Calculated properties

At the r²SCAN level, CrFe8 [I4/mmm] shows a d(log moment)/d(log volume) of 0.80 and a modulus of hydrostatic compression of 163 GPa.
According to r²SCAN, Ti2TaCo3 [P4/mmm] has a d(log moment)/d(log volume) of 1.44 and a modulus of hydrostatic compression of 179 GPa.
According to r²SCAN, SrCoNi2 [R-3m] has a d(log moment)/d(log volume) of 0.56 and a modulus of hydrostatic compression of 72.3 GPa.
According to r²SCAN, ordered Ba₀.₃Ca₀.₇ [C2/m, #12] has a d(log moment)/d(log volume) of 0.14 and a modulus of hydrostatic compression of 13.4 GPa.
According to r²SCAN, ThCo₅ [P6/mmm, #191] has a d(log moment)/d(log volume) of 0.85 and a modulus of hydrostatic compression of 150 GPa.
At the r²SCAN level, LaCo₂Ge [P6₃/mmc, #194] shows a d(log moment)/d(log volume) of 1.05 and a modulus of hydrostatic compression of 84.7 GPa.
At the r²SCAN level, Cu₃Se₂ [P4̄2₁m, #113] shows a d(log moment)/d(log volume) of 1.68 and a modulus of hydrostatic compression of 82.1 GPa.
At the r²SCAN level, Ti2MoMn [P4/mmm] shows a d(log moment)/d(log volume) of 1.21.
At the r²SCAN level, VFe₂Pt₂ [C2/m, #12] shows a d(log moment)/d(log volume) of 0.90 and a modulus of hydrostatic compression of 193 GPa.
According to r²SCAN, Zr₂RuGa₃ [P6₃/mmc, #194] has a d(log moment)/d(log volume) of 0.93 and a modulus of hydrostatic compression of 150 GPa.
At the r²SCAN level, LiFe6Ge4 [R-3m] shows a d(log moment)/d(log volume) of 0.85 and a modulus of hydrostatic compression of 124 GPa.
According to r²SCAN, YMnPd₆ [P4/mmm, #123] has a d(log moment)/d(log volume) of 0.16 and a modulus of hydrostatic compression of 146 GPa.
According to r²SCAN, Ta₂Co₂Zn [P4/mbm, #127] has a d(log moment)/d(log volume) of 5.08 and a modulus of hydrostatic compression of 191 GPa.
According to r²SCAN, La₃Ga₃Si [Imm2, #44] has a d(log moment)/d(log volume) of 1.64 and a modulus of hydrostatic compression of 60.2 GPa.
At the r²SCAN level, L12 FePt3 [Pm-3m] shows a d(log moment)/d(log volume) of 0.31 and a modulus of hydrostatic compression of 250 GPa.
According to r²SCAN, SrFe₂Ga₃ [Cmcm, #63] has a d(log moment)/d(log volume) of 0.74 and a modulus of hydrostatic compression of 75.6 GPa.